Crystal & Space group & Method & Result \\
\hline
ZnCr$_{2}$C & P6$_{3}$/mmc, hexagonal & r2SCAN & mean spins with what they induce (Cr) 1.57 μB \\
Cu$_{2}$Sr$_{2}$TeSeF$_{2}$ & P4mm, tetragonal & r2SCAN & electron Frohlich coupling 1.24; electron polaron binding 36 meV; electron polaron mass 0.39 m_e; mean longitudinal polar phonon 28 meV \\